r²SCAN+rVV10 gives non-crystalline SiO2-Al2O3-CaO-GeO2 (molar ratio 68.9:9.3:10.9:10.9) (remark: a learned potential made the glass) a high-frequency relative permittivity (ε_∞) of 2.38 and a static relative permittivity of 5.53.
r²SCAN+rVV10 gives non-crystalline HfO2-La2O3 (molar ratio 72.6:27.4) (remark: a learned potential made the glass) a high-frequency relative permittivity (ε_∞) of 4.31 and a static relative permittivity of 25.3.
r²SCAN+rVV10 gives amorphous Hf38Zr24Ta21Nb17 oxide (remark: a learned potential made the glass) a high-frequency relative permittivity (ε_∞) of 4.59 and a static relative permittivity of 22.6.